We ran r²SCAN+rVV10 on orthorhombic Ga2GeMgN4 in Pmn21, orthorhombic (temperature: 300) and found that its lattice thermal conductivity along the c axis at room temperature (BTE, r2SCAN) is 98.47 W/(m·K).
When monoclinic O4ScY in Cm, monoclinic (temperature: 300) is calculated with r2SCAN, the lattice thermal conductivity along the c axis at room temperature (BTE, r2SCAN) is 11.30 W/(m·K).